Calculated properties

AgMg2AlSe4 [I-42m, No. 121] by r²SCAN+rVV10 → vibrational entropy (50 K) 44.8 J/(mol K), vibrational entropy (100 K) 108.8 J/(mol K), vibrational entropy (200 K) 208.8 J/(mol K), vibrational entropy (298 K) 279.2 J/(mol K), vibrational entropy (600 K) 412.8 J/(mol K), vibrational entropy (1000 K) 513.6 J/(mol K)
Ag2PtF6 [R-3, No. 148] by r²SCAN+rVV10 → vibrational entropy (50 K) 44.1 J/(mol K), vibrational entropy (100 K) 105.3 J/(mol K), vibrational entropy (200 K) 203.4 J/(mol K), vibrational entropy (298 K) 274.5 J/(mol K), vibrational entropy (600 K) 418.5 J/(mol K), vibrational entropy (1000 K) 529.2 J/(mol K)
CdSe [P63/m] by r²SCAN+rVV10 → vibrational entropy (50 K) 20.2 J/(mol K), vibrational entropy (100 K) 41.8 J/(mol K), vibrational entropy (200 K) 71.4 J/(mol K), vibrational entropy (298 K) 90.4 J/(mol K), vibrational entropy (600 K) 124.6 J/(mol K), vibrational entropy (1000 K) 150.0 J/(mol K); vs lab value: CdSe (α, P63mc): standard entropy 86.5 J/(mol K) (298 K)
Ag2(NH3)4SO4 [P-421c] by r²SCAN+rVV10 → vibrational entropy (50 K) 53 J/(mol K), vibrational entropy (100 K) 120 J/(mol K), vibrational entropy (200 K) 235 J/(mol K), vibrational entropy (298 K) 327 J/(mol K), vibrational entropy (600 K) 550 J/(mol K), vibrational entropy (1000 K) 757 J/(mol K)
K2MnF6 [Fm-3m, No. 225] by r²SCAN+U → vibrational entropy (50 K) 33.3 J/(mol K), vibrational entropy (100 K) 90.0 J/(mol K), vibrational entropy (200 K) 184.5 J/(mol K), vibrational entropy (298 K) 253.8 J/(mol K), vibrational entropy (600 K) 396.0 J/(mol K), vibrational entropy (1000 K) 506.7 J/(mol K)
Ag2BeSiTe4 [I-4, No. 82] by r²SCAN+rVV10 → vibrational entropy (50 K) 62.4 J/(mol K), vibrational entropy (100 K) 138.4 J/(mol K), vibrational entropy (200 K) 244.0 J/(mol K), vibrational entropy (298 K) 315.2 J/(mol K), vibrational entropy (600 K) 448.0 J/(mol K), vibrational entropy (1000 K) 548.8 J/(mol K)
Np(PO4)F [P2_1/c, No. 14] by r²SCAN → vibrational entropy (50 K) 11.9 J/(mol K), vibrational entropy (100 K) 39.9 J/(mol K), vibrational entropy (200 K) 95.2 J/(mol K), vibrational entropy (298 K) 140.0 J/(mol K), vibrational entropy (600 K) 238.0 J/(mol K), vibrational entropy (1000 K) 320.6 J/(mol K)
ScNi2Al [Fm-3m, No. 225] by r²SCAN → vibrational entropy (50 K) 8.0 J/(mol K), vibrational entropy (100 K) 32.4 J/(mol K), vibrational entropy (200 K) 80.4 J/(mol K), vibrational entropy (298 K) 115.6 J/(mol K), vibrational entropy (600 K) 182.0 J/(mol K), vibrational entropy (1000 K) 232.4 J/(mol K)
BaCaZnP2 [Cmc2_1, No. 36] by r²SCAN+rVV10 → vibrational entropy (50 K) 19.5 J/(mol K), vibrational entropy (100 K) 59.0 J/(mol K), vibrational entropy (200 K) 124.5 J/(mol K), vibrational entropy (298 K) 169.5 J/(mol K), vibrational entropy (600 K) 254.0 J/(mol K), vibrational entropy (1000 K) 317.0 J/(mol K)
LiSr2(CN2)I3 [Fd-3m] by r²SCAN → vibrational entropy (50 K) 56.7 J/(mol K), vibrational entropy (100 K) 135.0 J/(mol K), vibrational entropy (200 K) 245.7 J/(mol K), vibrational entropy (298 K) 318.6 J/(mol K), vibrational entropy (600 K) 459.0 J/(mol K), vibrational entropy (1000 K) 567.0 J/(mol K)
Ce(CO3)F [P-62c] by r²SCAN+U → vibrational entropy (50 K) 9.0 J/(mol K), vibrational entropy (100 K) 32.4 J/(mol K), vibrational entropy (200 K) 80.4 J/(mol K), vibrational entropy (298 K) 117.6 J/(mol K), vibrational entropy (600 K) 198.0 J/(mol K), vibrational entropy (1000 K) 266.4 J/(mol K)
Cu2HfTe3 [C2/m, No. 12] by r²SCAN → vibrational entropy (50 K) 37.2 J/(mol K), vibrational entropy (100 K) 101.4 J/(mol K), vibrational entropy (200 K) 191.4 J/(mol K), vibrational entropy (298 K) 248.4 J/(mol K), vibrational entropy (600 K) 351.0 J/(mol K), vibrational entropy (1000 K) 427.2 J/(mol K)
CaCrP2O7 [P-1, No. 2] by r²SCAN+U → vibrational entropy (50 K) 11 J/(mol K), vibrational entropy (100 K) 44 J/(mol K), vibrational entropy (200 K) 118 J/(mol K), vibrational entropy (298 K) 183 J/(mol K), vibrational entropy (600 K) 330 J/(mol K), vibrational entropy (1000 K) 458 J/(mol K)
Li(O2)4 [R-3m, No. 166] by r²SCAN+rVV10 → vibrational entropy (50 K) 21.6 J/(mol K), vibrational entropy (100 K) 75.6 J/(mol K), vibrational entropy (200 K) 171.0 J/(mol K), vibrational entropy (298 K) 238.5 J/(mol K), vibrational entropy (600 K) 371.7 J/(mol K), vibrational entropy (1000 K) 477.9 J/(mol K)
AuI [P4_2/ncm, No. 138] by r²SCAN+rVV10 → vibrational entropy (50 K) 31.4 J/(mol K), vibrational entropy (100 K) 58.2 J/(mol K), vibrational entropy (200 K) 90.0 J/(mol K), vibrational entropy (298 K) 109.4 J/(mol K), vibrational entropy (600 K) 144.0 J/(mol K), vibrational entropy (1000 K) 169.4 J/(mol K); vs lab value: standard entropy 28.5 cal/(mol K) (298 K)
Ca6MnO8 [Fm-3m] by r²SCAN+U → vibrational entropy (50 K) 8 J/(mol K), vibrational entropy (100 K) 46 J/(mol K), vibrational entropy (200 K) 165 J/(mol K), vibrational entropy (298 K) 274 J/(mol K), vibrational entropy (600 K) 507 J/(mol K), vibrational entropy (1000 K) 692 J/(mol K)
MgCd7Te8 [F-43m] by r²SCAN+rVV10 → vibrational entropy (50 K) 165 J/(mol K), vibrational entropy (100 K) 347 J/(mol K), vibrational entropy (200 K) 590 J/(mol K), vibrational entropy (298 K) 742 J/(mol K), vibrational entropy (600 K) 1018 J/(mol K), vibrational entropy (1000 K) 1221 J/(mol K)
C2H5N3OS [P21/c] by r²SCAN+rVV10 → vibrational entropy (50 K) 18 J/(mol K), vibrational entropy (100 K) 50 J/(mol K), vibrational entropy (200 K) 104 J/(mol K), vibrational entropy (298 K) 149 J/(mol K), vibrational entropy (600 K) 260 J/(mol K), vibrational entropy (1000 K) 370 J/(mol K)
β-Cu2V2O7 [C2/c, No. 15] by r²SCAN → vibrational entropy (50 K) 20 J/(mol K), vibrational entropy (100 K) 64 J/(mol K), vibrational entropy (200 K) 153 J/(mol K), vibrational entropy (298 K) 226 J/(mol K), vibrational entropy (600 K) 386 J/(mol K), vibrational entropy (1000 K) 517 J/(mol K)
CdZn2S3 [Cc, No. 9] by r²SCAN → vibrational entropy (50 K) 24.0 J/(mol K), vibrational entropy (100 K) 66.0 J/(mol K), vibrational entropy (200 K) 137.4 J/(mol K), vibrational entropy (298 K) 189.6 J/(mol K), vibrational entropy (600 K) 289.2 J/(mol K), vibrational entropy (1000 K) 364.8 J/(mol K)
Na2S·5H2O [Cmcm, No. 63] by r²SCAN+rVV10 → vibrational entropy (50 K) 20 J/(mol K), vibrational entropy (100 K) 74 J/(mol K), vibrational entropy (200 K) 184 J/(mol K), vibrational entropy (298 K) 272 J/(mol K), vibrational entropy (600 K) 468 J/(mol K), vibrational entropy (1000 K) 639 J/(mol K)
CaNbF7 [P21/m] by r²SCAN → vibrational entropy (50 K) 17.1 J/(mol K), vibrational entropy (100 K) 57.6 J/(mol K), vibrational entropy (200 K) 140.4 J/(mol K), vibrational entropy (298 K) 207.0 J/(mol K), vibrational entropy (600 K) 347.4 J/(mol K), vibrational entropy (1000 K) 458.1 J/(mol K)
InGa7Sb8 [F-43m, No. 216] by r²SCAN+rVV10 → vibrational entropy (50 K) 98 J/(mol K), vibrational entropy (100 K) 245 J/(mol K), vibrational entropy (200 K) 469 J/(mol K), vibrational entropy (298 K) 618 J/(mol K), vibrational entropy (600 K) 890 J/(mol K), vibrational entropy (1000 K) 1093 J/(mol K)
garnet-type Li3Nd3W2O12 by r²SCAN → vibrational entropy (50 K) 26 J/(mol K), vibrational entropy (100 K) 90 J/(mol K), vibrational entropy (200 K) 238 J/(mol K), vibrational entropy (298 K) 370 J/(mol K), vibrational entropy (600 K) 666 J/(mol K), vibrational entropy (1000 K) 908 J/(mol K)